DFT results

* melt-quenched amorphous Ta0.52Al0.25La0.23O2.02: r2SCAN with HSE06's shift (remark: a learned potential made the glass) computed Tauc-plot optical bandgap 4.974 eV, refractive index at a wavelength of 633 nm 1.992
* tetragonal Ta2Se(001)/wurtz-stannite AgCd2GaS4(100) interface: r2SCAN+rVV10 (remark: this method failed a lab check: work of separation) ideal work of separation (W_sep) 0.33 J/m2